Calculated properties

We ran r2SCAN with HSE06 band edges on a F dopant on a S site in La4Si2O7S3 [I4_1/amd] (site 4a at 0 0.75 0.12, in the growth that favours it most) (remark: further charges may be stable) and found that its defect formation energy at mid-gap is -0.34 eV.
We ran r2SCAN+rVV10 on Ga2GeS [I-42d] and found that its ρ_calc is 4.65 g/cm^3, its energy above the lowest-energy combination of other phases is 15 meV per atom and its cohesion energy is 3.67 eV per atom.
When Sc4RuPd2In [R-3m] is calculated with r2SCAN, the Pd NQCC (absolute value) is 20.9 MHz, the maximum palladium nuclear quadrupole resonance (NQR) frequency is 6.27 MHz, the zz component of the In electric-field-gradient tensor in its principal axis system is -0.98 ×10²¹ V/m², the indium electric field gradient (EFG) asymmetry parameter is 0.00, the In NQCC (absolute value) is 18.3 MHz and the maximum indium nuclear quadrupole resonance (NQR) frequency is 3.05 MHz.
When 1T-hafnium(IV) telluride is calculated with r2SCAN+rVV10, the interband transition threshold is 0.86 eV, the −ε′/ε″ (633 nm) is 0.29, the solar absorptance αs (opaque) is 57 %, the fraction of daylight transmitted by a 10-nm-thick film is 48 %, the spectral width of the hyperbolic regime is 0.00 eV and the mean ε2 over 800–2500 nm (interband only, no Drude term) is 9.5.
When Ba8P5H [I-4] is calculated with r2SCAN+rVV10, the zz component of the H electric-field-gradient tensor in its principal axis system is -0.038 ×10²¹ V/m², the hydrogen electric field gradient (EFG) asymmetry parameter is 0.00, the H NQCC (absolute value) is 0.0026 MHz and the maximum hydrogen nuclear quadrupole resonance (NQR) frequency is 0.002 MHz.
We ran r2SCAN on BaPd5Ga2 [Immm] and found that its V/N is 19 Å^3/atom.
We ran r2SCAN+rVV10 on Ag2ZnSnS4(110) covered by ZrPtGe(100), lattice match 2 and found that its shortest film–substrate distance is 2.44 Å and its interface dipole Δ is -1.56 eV.
When Sr3Ge2O7 [I4/mmm] is calculated with BSE on r2SCAN, the O K-edge linear dichroism is 1.21 Mb and the redshift of the first oxygen K-edge peak from the conduction band onset by the Bethe-Salpeter equation is -2.0 eV.